DFT results

Calculations on ThRh [Cmcm] with r2SCAN meta-GGA yield an a-axis resistivity at 300 K of 13 μΩ·cm, a 300 K resistivity in the b direction of 20 μΩ·cm and a ρ$_{c}$(300 K) of 11 μΩ·cm.

Calculations on a HoMg(111) (Pm-3m) contact on MoTe$_{2}$(0001) (P6$_{3}$/mmc) with r2SCAN+rVV10 with HSE06 band edges (remark: this method failed a lab check: a barrier's change between two metals on one substrate; 4f levels left out) yield a Φ$_{Bn}$ of 0.344 eV and a Φ$_{Bp}$ of 0.864 eV.

With r2SCAN meta-GGA, we obtain for Co1 Si2 Y1 [Cmcm, #63] a G of 65.0 GPa, a Young's modulus E of 168 GPa, a lateral contraction ratio ν of 0.29, a density of 5.26 g cm⁻³, a bulk modulus of 132 GPa and a universal anisotropic index of 0.18.

Calculations on Ag3 Ba2 Pt1 Sn4 [P-4m2, #115] with r2SCAN meta-GGA yield an interband contribution to ε$_{2}$ at 0.5 eV of 50, an interband contribution to ε$_{2}$ at 0.75 eV of 31, an interband contribution to ε$_{2}$ at 1 eV of 35, an interband contribution to ε$_{2}$ at 1.25 eV of 18, an interband contribution to ε$_{2}$ at 1.5 eV of 15 and an interband contribution to ε$_{2}$ at 2 eV of 9.7.

With r2SCAN+U, we obtain for Co1 Cu1 F6 Zn1 [C2/c, #15] a Cu 3d electron count per atom (filled states) of 9.1, a Cu 3d-band center vs. VBM (occupied states) of -1.99 eV, a Zn 3d electron count per atom (filled states) of 9.9, a Zn 3d-band center vs. VBM (occupied states) of -4.49 eV, a Co 3d electron count per atom (filled states) of 7.1 and a Co 3d-band center vs. VBM (occupied states) of -2.42 eV.

Calculations on Bi1 Rb1 Se3 Tl2 [P2$_{1}$3, #198] with r2SCAN+rVV10 yield a density of 6.96 g cm⁻³, an energy above the convex hull of competing phases of 47 meV atom⁻¹ and a cohesive energy (E$_{coh}$) of 2.97 eV per atom.

Calculations on InAl3N4 [P3m1] (at 4 GPa) with PET-OMAD-S (machine-learned potential) yield a mean κ$_{lat}$ (T = 300 K) of 90.23 W/m-K, a κ$_{ph}$(300 K) perpendicular to the c axis of 119.9 W/m-K, a phonon thermal conductivity along the c-axis at 300 K of 30.96 W/m-K and a directionally averaged lattice thermal conductivity at 300 K without isotope scattering of 90.65 W/m-K.

Calculations on Ni1 O7 P2 Zn1 [P2$_{1}$/c, #14] with r2SCAN+U yield a d ln μ/d ln V of the magnetic moment μ of 0.00 and a bulk modulus of 129 GPa.

With r2SCAN meta-GGA, we obtain for Y7Pt2Se2 [Imm2] an enthalpy of formation of -1.27 eV per atom.

Calculations on an Al2 Mo1 Ru3(110) slab [P4/mmm, #123] (4.2 Å film) with HSEsol yield a near-Fermi-level density of states (DOS, window half-width ≈ 0.2 eV) of 0.628 states/eV per atom.

Calculations on a Nb4 Sn3(101) slab [I4/mmm, #139] (7.0 Å film) with DFT (PBEsol) yield a work function of 3.78 eV.

With DFT (PBEsol), we obtain for Ga2 Se3 [Cm, #8] a maximum zone-centre vibrational frequency of the computational cell of 301.5 cm^-1.

Calculations on C$_{4}$H$_{11}$NO$_{2}$S [Pmn2$_{1}$, #31] (+3.38% shear strain between [100] and [001]) with G0W0+BSE yield a lowest direct exciton binding energy of 1.668 eV, an excitation energy of the lowest-lying bright excitonic state of 8.001 eV and a real part of the complex refractive index at 589 nm with excitonic effects of 1.603.

With r2SCAN+U, we obtain for F6 Hf1 Ni1 [R-3, #148] a V$_{zz}$ at the Ni nucleus of -0.061 ×10²¹ V/m², an asymmetry parameter of the electric field gradient at Ni of 0.02, an unsigned quadrupole coupling constant (QCC) of Ni of 0.238 MHz, a Ni NQR frequency ν$_{NQR}$ (highest line) of 0.119 MHz, a V$_{zz}$ at the Hf nucleus of -1.57 ×10²¹ V/m² and an asymmetry parameter of the electric field gradient at Hf of 0.01.

Calculations on a Te-for-Hf substitution (Te$_\text{Hf}$) in glassy HfO$_{2}$ (mean over sites) with HSE06 hybrid DFT (remark: this method missed its lab check; a learned potential made the glass) yield a vertical defect level above E$_{v}$, charge state +2 to +1 of 4.19 eV, an E$_{c}$ − E$_{vert}$(+2→+1) of 1.43 eV, a vertical defect level above E$_{v}$, charge state +1 to +2 of 0.98 eV, an E$_{c}$ − E$_{vert}$(+1→+2) of 4.64 eV, a vertical defect level above E$_{v}$, charge state +1 to 0 of 3.15 eV and an E$_{c}$ − E$_{vert}$(+1→0) of 2.47 eV.

Calculations on Fe1 Hf1 Ta1 [I4mm, #107] with r2SCAN meta-GGA yield a mean Bader charge on hafnium atoms of 1.02 e, a mean Bader charge on tantalum atoms of 0.00 e and a mean Bader charge on iron atoms of -1.02 e.